CSi3 (P3m1) / GFN1-xTB (tight binding) / volume 16.3 A^3/atom